{"compound": "Rb3Sc3PaTe8", "space_group": "R-3m", "method": "r²SCAN+rVV10 shifted to the HSE06 gap", "zero-frequency electronic refractive index": 2.48, "optical dielectric constant": 6.17, "real refractive index (589 nm)": 2.71, "long-wavelength birefringence": 0.251, "birefringence value (Δn) at λ = 589 nm": 0.374, "direct-transition absorption onset at α = 1 × 10⁴ cm⁻¹ [eV]": 1.80}
{"compound": "BaFeSi", "space_group": "Cmcm", "method": "r²SCAN+rVV10", "E_f [eV atom⁻¹]": -0.2}
{"compound": "ScNbCo", "space_group": "C2/m, #12", "method": "r2SCAN meta-GGA", "color coordinate L*": 79, "CIELAB a* (+ red, − green)": 1, "CIELAB yellow-blue coordinate b*": -1, "CIE 1976 a,b chroma": 1}
{"compound": "SrMnHf2N4", "space_group": "Cmcm", "method": "r2SCAN meta-GGA", "electron occupation of the 3d subshell per manganese atom": 5.4, "normalized first moment of the occupied Mn 3d projected density of states about EF [eV]": -2.97, "electron occupation of the 5d subshell per hafnium atom": 2.1, "normalized first moment of the occupied Hf 5d projected density of states about EF [eV]": -4.34, "electron occupation of the 2p subshell per nitrogen atom": 4.3, "normalized first moment of the occupied N 2p projected density of states about EF [eV]": -4.08}